Computed values

TlCaVO4 [Pnma] by r2SCAN meta-GGA => total magnetic moment 0.00 μB per formula unit
LiCoBO3 [#2] by r2SCAN meta-GGA => total magnetic moment 0.00 μB per formula unit
MgTcB4 [#71] by r2SCAN meta-GGA => total magnetic moment 0.00 μB per formula unit
BaSrRuO4 [I4mm] by r2SCAN meta-GGA => total magnetic moment 2.01 μB per formula unit
WBe3 [#166] by r2SCAN meta-GGA => total magnetic moment 0.00 μB per formula unit
Ag2HgCl4 [Fd-3m] by r²SCAN+rVV10 => total magnetic moment 0.00 μB per formula unit
GdYN2 [#187] by AM05+U (remark: another spin order may be lower) => total magnetic moment 7.0 μB per formula unit
Ni2O3 (nickel(III) oxide) [#167] by HSE06 hybrid DFT => total magnetic moment 2.0 μB per formula unit
FeCo6Pt7 [P4/mmm] by WC (remark: another spin order may be lower) => total magnetic moment 17.10 μB per formula unit
LiFeBO3 [#9] by r2SCAN meta-GGA (remark: another spin order may be lower) => total magnetic moment 4.00 μB per formula unit
CeMnBr6 [#162] by r²SCAN+U+rVV10 => total magnetic moment 5.00 μB per formula unit
ScTiFe4 [#216] by r²SCAN+rVV10 (remark: doubtful) => total magnetic moment 6.78 μB per formula unit
Fe9Al2Si [P-3m1] by GGA-PBEsol (remark: another spin order may be lower) => total magnetic moment 19.92 μB per formula unit
Ba3Cr2O8 (barium chromate(V)) [#166] by DFT-LDA => total magnetic moment 2.00 μB per formula unit
Hf7Rh2B10 [#65] by r2SCAN meta-GGA => total magnetic moment 0.00 μB per formula unit
Ca2N (dicalcium nitride) [#166] by vdW-DF3-opt2 => total magnetic moment 0.00 μB per formula unit
CrFe3 [#166] by LAK (remark: doubtful; another spin order may be lower) => total magnetic moment 6.09 μB per formula unit
GdTl3 [#221] by GGA-PBE (remark: other calculations of this phase find no net moment) => total magnetic moment 7.01 μB per formula unit
CdMnSe2 [#8] by PBEsol0 => total magnetic moment 0.00 μB per formula unit
Sn2Ge [#141] by r2SCAN meta-GGA => total magnetic moment 0.00 μB per formula unit
CaHgO2 [#166] by HSEsol => total magnetic moment 0.00 μB per formula unit
Fe9Co7 [#221] by r2SCAN meta-GGA => total magnetic moment 38.55 μB per formula unit
t-hafnium oxide by PBE0 => total magnetic moment 0.00 μB per formula unit
CoThI5F [#1] by r²SCAN+U => total magnetic moment 0.00 μB per formula unit